First-principles data

- NiAgBr6 in C2/m, on the lattice of PdAgBr6: PBEsol+DMFT Sommerfeld constant 24.032 mJ/(mol K²)
- NiAs-type NbS: PBEsol+DMFT Sommerfeld constant 3.556 mJ/(mol K²)
- YNiAu4 in F-43m: PBEsol+DMFT Sommerfeld constant 20.520 mJ/(mol K²)
- Ti2CoPd in P4/mmm: PBEsol+DMFT Sommerfeld constant 17.564 mJ/(mol K²)